| Formula | Symmetry | Functional | Result |
|---|---|---|---|
| Nb$_{3}$Cr$_{2}$ | I4/mmm | r2SCAN | unit cell volume (10 atoms) 153.1 Å³ |
| Pd12AlCd3 | Im-3m | mBEEF | unit cell volume 493.6 Å³; number of atoms in the cell 32 |
| WSSe | Pm | PBE+D3(BJ) | unit cell volume (12 atoms) 223.9 Å³ |
| TaZnAl | P4/nmm | r2SCAN | unit cell volume 98.36 Å³; number of formula units Z 2 |
| Ti6NbAl5 | P2/m | MACE-MPA-0 (machine-learned potential) | unit cell volume (Z = 1) 198.5 Å³ |
| LuOBr | P4/nmm | r2SCAN | unit cell volume (Z = 2) 121.9 Å³ |
| Ti$_{3}$SiC | Pm$\bar{3}$m | rSCAN | unit cell volume (5 atoms) 69.49 Å³; volume per atom 13.90 Å³ |
| Ti$_{5}$Se$_{4}$ | I4/m | PET-OMat-S (machine-learned potential) | unit cell volume 330.9 Å³; number of atoms in the cell 18; volume per atom 18.38 Å³ |
| PbO | P$\bar{4}$2$_{1}$m | r2SCAN+rVV10 | unit cell volume 149.6 Å³; number of atoms in the cell 8 |
| Mg$_{3}$B$_{14}$C$_{6}$N$_{8}$ | P$\bar{3}$ | r2SCANh | unit cell volume 292.9 Å³; number of atoms in the cell 31 |
| Cu$_{3}$Ir$_{3}$S$_{8}$ | R$\bar{3}$m | r2SCAN | unit cell volume (hexagonal axes, Z = 3) 712.7 Å³ |
| NaLi4CuAs2 | R-3m | r2SCAN | unit cell volume (hexagonal axes) 430.8 Å³; number of atoms in the cell 24 |
| Ga$_{4}$P$_{3}$Sb | Amm2 | r2SCAN | unit cell volume 355.9 Å³; number of formula units Z 2 |
| LiRuGa$_{2}$ | Fm$\bar{3}$m | PBEsol | unit cell volume 213.9 Å³; number of atoms in the cell 16 |
| Zr$_{2}$SiC | P6$_{3}$/mmc | PET-OMAD-S (machine-learned potential) | unit cell volume (8 atoms) 126.3 Å³ |
| CsCl-type RbCl | - | PBE | unit cell volume 64.00 Å³; number of formula units Z 1 |